Simulation summary

According to PET-OMat-S (machine-learned potential), tetragonal Mo<sub>4</sub>VN<sub>4</sub> (space group I4/m) (remark: without LO-TO splitting) has a top optical phonon of 551 cm⁻¹.

According to PET-OMat-S (machine-learned potential), trigonal Ni<sub>2</sub>AuIn<sub>2</sub> (space group P3m1) has a lowest optical phonon at the zone centre (negative if imaginary) of 80.15 cm⁻¹.